orthorhombic Ba2GdInSe5 (No. 36) was studied in r2SCAN+rVV10, where its Ba RMS displacement per axis at 0 K equals 0.041 Å, its Gd RMS displacement per axis at 0 K equals 0.036 Å, its In RMS displacement per axis at 0 K equals 0.042 Å and its Se RMS displacement per axis at 0 K equals 0.045 Å.
cubic Ba2AgAs (No. 225) was studied in r2SCAN+rVV10, where its Ba RMS displacement per axis at 0 K equals 0.044 Å, its Ag RMS displacement per axis at 0 K equals 0.053 Å and its As RMS displacement per axis at 0 K equals 0.049 Å.
Within r²SCAN, orthorhombic Cs2LiAsO4 (No. 36) is found to have a Cs RMS displacement per axis at 0 K of 0.047 Å, a Li RMS displacement per axis at 0 K of 0.083 Å, an As RMS displacement per axis at 0 K of 0.041 Å and an O RMS displacement per axis at 0 K of 0.069 Å.
Ba2Mg17 (R-3m) was studied in r²SCAN, where its Ba RMS displacement per axis at 0 K equals 0.042 Å and its Mg RMS displacement per axis at 0 K equals 0.067 Å.